Computed values

[r2SCAN] Nb6PtAl (Pm-3): volume = 17.3 Å^3/atom
[r2SCAN] Ca2FeNiH6 (Fm-3m): volume = 8.5 Å^3/atom
[PET-OMat-S (machine-learned potential)] Pt4Mg3In5 (P-43m): volume = 21.9 Å^3/atom
[r2SCAN] TlCu2SeS2 (Cc): volume = 21.4 Å^3/atom